First-principles data

- Y4PtTe in Pnma: DFT-r2SCAN crystallographic density Dx 6.98 g/cm3, formation energy with respect to competing phases 43 meV/atom, atomisation energy per atom 5.08 eV/atom, DOS at the Fermi level 0.80 per eV per atom
- Li2Ge2S3 in C2/m, no. 12: DFT-PBEsol enthalpy of formation -0.69 eV/atom
- CaIr2SiGe in I4mm: vdW-DF-cx DOS near EF (about ±0.2 eV) 0.280 states/eV per atom
- Nb6C2ON3 in Cm, +2.4% biaxial strain in the (001) plane, other dimensions held: DFT-r2SCAN DOS near EF (about ±0.4 eV) 0.153 states/eV per atom, elastic strain energy 26.68 meV/atom, average in-plane stress (σxx + σyy)/2 (tensile > 0) 14.41 GPa